Computed values

Within r2SCAN meta-GGA, tetragonal CaPd4Ga8 in I4/mmm is found to have a convex hull distance ΔE_hull of 51 meV atom⁻¹, a crystal binding energy relative to isolated atoms of 3.69 eV/atom, a density of states at the Fermi energy of 0.31 per eV per atom, a Sommerfeld parameter γ from the bare DOS at EF of 9.5 mJ/(mol K²) and a density ρ of 8.01 g/cm3.

Within r2SCAN meta-GGA, LaRuGa in P4/nmm is found to have a convex hull distance ΔE_hull of 0.0 meV atom⁻¹, a crystal binding energy relative to isolated atoms of 4.96 eV/atom, a density of states at the Fermi energy of 0.36 per eV per atom, a Sommerfeld parameter γ from the bare DOS at EF of 2.58 mJ/(mol K²) and a density ρ of 7.47 g/cm3.

Within r2SCAN meta-GGA, Y3Mg3Au2Ga in P-62m is found to have a convex hull distance ΔE_hull of 46 meV atom⁻¹, a crystal binding energy relative to isolated atoms of 3.67 eV/atom, a density of states at the Fermi energy of 0.66 per eV per atom, a Sommerfeld parameter γ from the bare DOS at EF of 14.13 mJ/(mol K²), a density ρ of 6.53 g/cm3 and an E_form (SOC) of -0.677 eV/atom.

Within r2SCAN meta-GGA, orthorhombic Mn3Ni in Pmmn is found to have a convex hull distance ΔE_hull of 1 meV atom⁻¹, a crystal binding energy relative to isolated atoms of 3.73 eV/atom, a density of states at the Fermi energy of 0.29 per eV per atom, a Sommerfeld parameter γ from the bare DOS at EF of 2.68 mJ/(mol K²) and a density ρ of 7.10 g/cm3.

triclinic La4CoSi in P-1 was studied in r2SCAN meta-GGA, where its convex hull distance ΔE_hull equals 62 meV atom⁻¹, its crystal binding energy relative to isolated atoms equals 4.46 eV/atom, its density of states at the Fermi energy equals 0.78 per eV per atom, its Sommerfeld parameter γ from the bare DOS at EF equals 11.10 mJ/(mol K²) and its density ρ equals 6.06 g/cm3.

RuCo7 in Pmmm was studied in PBEsol+DMFT, where its Sommerfeld constant equals 99.92 mJ/(mol K²).

tetragonal Hf2NbAg in P4/mmm was studied in r2SCAN meta-GGA, where its convex hull distance ΔE_hull equals 89 meV atom⁻¹, its crystal binding energy relative to isolated atoms equals 5.50 eV/atom, its density of states at the Fermi energy equals 0.90 per eV per atom, its Sommerfeld parameter γ from the bare DOS at EF equals 8.52 mJ/(mol K²), its density ρ equals 11.72 g/cm3 and its E_form (SOC) equals 0.008 eV/atom.

monoclinic Sc2Nb2C3 in C2/m was studied in r2SCAN meta-GGA, where its convex hull distance ΔE_hull equals 65 meV atom⁻¹, its crystal binding energy relative to isolated atoms equals 6.93 eV/atom, its density of states at the Fermi energy equals 0.46 per eV per atom, its Sommerfeld parameter γ from the bare DOS at EF equals 7.63 mJ/(mol K²) and its density ρ equals 5.41 g/cm3.

Within r2SCAN meta-GGA, orthorhombic Pd5AuBi2 in Pmma is found to have a convex hull distance ΔE_hull of 24 meV atom⁻¹, a crystal binding energy relative to isolated atoms of 3.77 eV/atom, a density of states at the Fermi energy of 0.37 per eV per atom, a Sommerfeld parameter γ from the bare DOS at EF of 7.04 mJ/(mol K²), a density ρ of 13.35 g/cm3 and an E_form (SOC) of -0.145 eV/atom.

HfSnO4 in P2/c was studied in DFT (PBEsol), where its lowest q = 0 optical phonon frequency ν_opt (minus sign if imaginary) equals 107.0 1/cm, its orientation-averaged linear thermal expansion coefficient αL(300 K) equals 1.813 ×10⁻⁶ K⁻¹, its Grüneisen γ(300 K) equals 0.403, its heat capacity at constant pressure (300 K) equals 114.36 J/(mol K) and its entropy at 298.15 K equals 118.68 J/(mol K).

Within r2SCAN meta-GGA, Li2Pd in P6/mmm is found to have a convex hull distance ΔE_hull of 0.0 meV atom⁻¹, a crystal binding energy relative to isolated atoms of 2.76 eV/atom, a density of states at the Fermi energy of 0.23 per eV per atom, a Sommerfeld parameter γ from the bare DOS at EF of 1.59 mJ/(mol K²) and a density ρ of 4.82 g/cm3.

Within PBEsol+DMFT, rhombohedral Ti2SiO in R3m is found to have a Sommerfeld constant of 9.736 mJ/(mol K²).

Within r2SCAN meta-GGA, monoclinic yttrium disilicide (YSi2) in C2/m is found to have a vibrational contribution to the entropy at 50 K of 4.2 J/(mol K), a vibrational contribution to the entropy at 100 K of 19.8 J/(mol K), a vibrational contribution to the entropy at 200 K of 52.2 J/(mol K), a vibrational contribution to the entropy at 298 K of 77.1 J/(mol K), a vibrational contribution to the entropy at 600 K of 126.0 J/(mol K) and a vibrational contribution to the entropy at 1000 K of 163.2 J/(mol K).

Within r2SCAN meta-GGA, Ni3Sn4 (Sn → In substitution at 5 of 12 Sn sites) is found to have a relative formation volume of -11.1 %, a formation energy of -0.222 eV/atom and a signed distance to the convex hull of competing phases (negative if stable) of 0.019 eV/atom.

monoclinic Ag3Au8In in P2/m was studied in r2SCAN meta-GGA, where its convex hull distance ΔE_hull equals 13 meV atom⁻¹, its crystal binding energy relative to isolated atoms equals 3.29 eV/atom, its density of states at the Fermi energy equals 0.26 per eV per atom, its Sommerfeld parameter γ from the bare DOS at EF equals 7.4 mJ/(mol K²), its density ρ equals 15.71 g/cm3 and its E_form (SOC) equals -0.084 eV/atom.

Within r2SCAN meta-GGA, orthorhombic Hf2RhIrGe2 in Pmc2_1 is found to have a convex hull distance ΔE_hull of 0.0 meV atom⁻¹, a crystal binding energy relative to isolated atoms of 6.43 eV/atom, a density of states at the Fermi energy of 0.62 per eV per atom, a Sommerfeld parameter γ from the bare DOS at EF of 8.76 mJ/(mol K²), a density ρ of 13.47 g/cm3 and an E_form (SOC) of -0.918 eV/atom.

Within PBEsol+DMFT, trigonal Ni2TeSe3S3 in P-31m (2 + 2 superlattice) is found to have a Sommerfeld constant of 15.291 mJ/(mol K²).

orthorhombic CsTbZnSe3 in Cmcm was studied in r2SCAN+rVV10, where its vibrational contribution to the entropy at 50 K equals 43.8 J/(mol K), its vibrational contribution to the entropy at 100 K equals 108.0 J/(mol K), its vibrational contribution to the entropy at 200 K equals 197.4 J/(mol K), its vibrational contribution to the entropy at 298 K equals 253.8 J/(mol K), its vibrational contribution to the entropy at 600 K equals 357.0 J/(mol K) and its vibrational contribution to the entropy at 1000 K equals 433.2 J/(mol K).

tetragonal BaB2C2 in P4/mbm was studied in r2SCAN meta-GGA, where its convex hull distance ΔE_hull equals 32 meV atom⁻¹, its crystal binding energy relative to isolated atoms equals 6.23 eV/atom, its density of states at the Fermi energy equals 0.04 per eV per atom, its Sommerfeld parameter γ from the bare DOS at EF equals 0.50 mJ/(mol K²) and its density ρ equals 4.57 g/cm3.

Within r2SCAN meta-GGA, ScTiCoRu in P4mm is found to have a convex hull distance ΔE_hull of 15 meV atom⁻¹, a crystal binding energy relative to isolated atoms of 5.49 eV/atom, a density of states at the Fermi energy of 0.31 per eV per atom, a Sommerfeld parameter γ from the bare DOS at EF of 2.92 mJ/(mol K²) and a density ρ of 7.05 g/cm3.

Cr5O8 in C2/m was studied in r2SCAN+U, where its convex hull distance ΔE_hull equals 80 meV atom⁻¹, its density of states at the Fermi energy equals 0.42 per eV per atom, its Sommerfeld parameter γ from the bare DOS at EF equals 13.0 mJ/(mol K²) and its density ρ equals 5.04 g/cm3.

monoclinic Pd2AgSn8 in C2/m was studied in r2SCAN meta-GGA, where its convex hull distance ΔE_hull equals 136 meV atom⁻¹, its crystal binding energy relative to isolated atoms equals 3.43 eV/atom, its density of states at the Fermi energy equals 0.41 per eV per atom, its Sommerfeld parameter γ from the bare DOS at EF equals 10.8 mJ/(mol K²), its density ρ equals 7.86 g/cm3 and its E_form (SOC) equals -0.044 eV/atom.

Within r2SCAN meta-GGA, cubic TaCoIrCu in F-43m is found to have a convex hull distance ΔE_hull of 66 meV atom⁻¹, a crystal binding energy relative to isolated atoms of 6.18 eV/atom, a density of states at the Fermi energy of 0.41 per eV per atom, a Sommerfeld parameter γ from the bare DOS at EF of 3.88 mJ/(mol K²), a density ρ of 15.02 g/cm3 and an E_form (SOC) of -0.263 eV/atom.

Within r2SCAN+rVV10, tetragonal PtAsBr in P4_2/mmc is found to have a convex hull distance ΔE_hull of 34 meV atom⁻¹, a crystal binding energy relative to isolated atoms of 3.97 eV/atom, a density of states at the Fermi energy of 0.17 per eV per atom, a Sommerfeld parameter γ from the bare DOS at EF of 1.20 mJ/(mol K²), a density ρ of 7.94 g/cm3 and an E_form (SOC) of -0.399 eV/atom.